| Crystal | Space group | System | Functional | Computed band gap [eV] |
|---|---|---|---|---|
| (NH4)2CrF6 | P-3m1 | - | HSE | 3.17 |
| SrCa3La2Sb2O12 | P1 | - | HSE | 5.72 |
| Ge0.896Sn0.104Se | Pnma | random alloy | HSE | 1.39 |
| Ba(C2H2O4)(C2O4)·2H2O | C2/c | - | HSE | 5.08 |
| RhCu2 | P-3m1 | - | r²SCAN+rVV10 | 0.00 |
| TiRh2Sn | I4/mmm | - | HISS | 0.00 |
| CdHgSe2 | P-4m2 | superlattice, 1/1 stacking | vdW-DF3-opt2 | 0.00 |
| RbIF8 | P4/nmm | - | HSE | 3.96 |